DFT results

With r2SCAN+U, we obtain for monoclinic Ca3CoIrO6 (C2/c) a C44 of 44.3 GPa, a C55 of 69.0 GPa, a C66 of 32.9 GPa, a C15 of 17.9 GPa, a C25 of -17.2 GPa and a C35 of 10.8 GPa.